Computed values

* holmium oxysulfate (Ho₂O₂(SO₄)) (#15), holes in the valence band: HSE06 S at carrier concentration 1e+18 cm⁻³ and T = 300 K 777 uV/K, S at carrier concentration 1e+19 cm⁻³ and T = 300 K 578 uV/K, S at carrier concentration 1e+20 cm⁻³ and T = 300 K 380 uV/K, S at carrier concentration 1e+21 cm⁻³ and T = 300 K 184 uV/K
* IrSiTe (P21/c), electrons: r2SCAN + spin-orbit coupling (remark: The undoped crystal's own electrons and holes change the coefficient by 10 μV/K or more up to 10¹⁸ per cm³ at 900 K, and the second set's often at heavier doping and lower temperature too. Those values hang on the gap, and on giving electrons and holes the same relaxation time. r2SCAN usually makes a gap too narrow. HSE06 gives these bands a gap of 1.51 eV) S at carrier concentration 1e+18 cm⁻³ and T = 300 K -594 uV/K, S at carrier concentration 1e+19 cm⁻³ and T = 300 K -399 uV/K, S at carrier concentration 1e+20 cm⁻³ and T = 300 K -226 uV/K, S at carrier concentration 1e+21 cm⁻³ and T = 300 K -99 uV/K
* Bi2Ti4O11 (C2/m), holes: r2SCAN + spin-orbit coupling S at carrier concentration 1e+18 cm⁻³ and T = 300 K 648 uV/K, S at carrier concentration 1e+19 cm⁻³ and T = 300 K 450 uV/K, S at carrier concentration 1e+20 cm⁻³ and T = 300 K 252 uV/K, S at carrier concentration 1e+21 cm⁻³ and T = 300 K 65 uV/K
* hexagonal lanthanum oxysulphide, conduction electrons: r2SCAN + spin-orbit coupling S at carrier concentration 1e+18 cm⁻³ and T = 300 K -577 uV/K, S at carrier concentration 1e+19 cm⁻³ and T = 300 K -381 uV/K, S at carrier concentration 1e+20 cm⁻³ and T = 300 K -203 uV/K, S at carrier concentration 1e+21 cm⁻³ and T = 300 K -96 uV/K